Computed values

MgSiF6 in R-3, no. 148 | r2SCAN | B/G: 0.73 | longitudinal wave velocity: 5.47 km/s | transverse sound velocity: 3.81 km/s | average speed of sound: 4.14 km/s | Debye temperature (Θ_D): 550 K | minimum lattice thermal conductivity κ_min: 1.5 W m-1 K-1
KCo2In9 in P6/mmm, no. 191 | r2SCAN (remark: metallic, and in good metals electrons carry most of the heat) | B/G: 1.51 | longitudinal wave velocity: 3.75 km/s | transverse sound velocity: 2.22 km/s | average speed of sound: 2.46 km/s | Debye temperature (Θ_D): 256 K | minimum lattice thermal conductivity κ_min: 0.56 W m-1 K-1
K3NaP2O6F2 in P-3m1 | r2SCAN | B/G: 2.15 | longitudinal wave velocity: 4.78 km/s | transverse sound velocity: 2.56 km/s | average speed of sound: 2.86 km/s | Debye temperature (Θ_D): 346 K | minimum lattice thermal conductivity κ_min: 0.91 W m-1 K-1
Mn13Fe2 in P-1, no. 2 | r2SCAN (remark: metallic, and in good metals electrons carry most of the heat) | B/G: 1.40 | longitudinal wave velocity: 5.05 km/s | transverse sound velocity: 3.05 km/s | average speed of sound: 3.38 km/s | Debye temperature (Θ_D): 416 K | minimum lattice thermal conductivity κ_min: 1.1 W m-1 K-1